| crystal | symmetry | functional | result |
|---|---|---|---|
| As2Ga3Sb | Cmc2_1, orthorhombic | PET-OMat-S (machine-learned potential) | volume of the unit cell 620.0 Å³; number of atoms in the cell 24 |
| Mn2Ni9Pt | P4/mmm, tetragonal | SCAN | volume of the unit cell (12 atoms) 134.6 Å³ |
| κ-AlCCo3 | Pm-3m, cubic | DFT (r2SCAN) | volume of the unit cell (Z = 1) 51.40 Å³ |
| AuCu4In | P3m1, trigonal | AM05 | volume of the unit cell 86.05 Å³; number of atoms in the cell 6 |
| CuP3Si2 | Cmc2_1, orthorhombic | HSE06+D3 | volume of the unit cell 415.7 Å³; number of atoms in the cell 24; volume per atom 17.32 Å³ |
| NbO8Ti3 | C222, orthorhombic | DFT (PBE) | volume of the unit cell 290.6 Å³; number of formula units Z 2 |
| BaCl6Hf | P6_3/m, hexagonal | r²SCAN+rVV10 | volume of the unit cell 476.5 Å³; number of formula units Z 2; volume per atom 29.78 Å³ |
| AgAlTe2 | I-42d, tetragonal | DFT (r2SCAN) | volume of the unit cell 490.7 Å³; number of atoms in the cell 16 |
| CdMg2O3SZn | Pm, monoclinic | DFT (PBEsol) | volume of the unit cell 118.6 Å³; number of formula units Z 1 |
| r-BN | R3m, rhombohedral | DFT-LDA | volume of the unit cell (hexagonal axes) 51.88 Å³; number of formula units Z 3 |
| zincite (OZn) | - | LAK | volume of the unit cell 48.96 Å³; number of formula units Z 2 |
| CdHgS2 | P-4m2 | DFT-LDA | volume of the unit cell (4 atoms) 96.85 Å³ |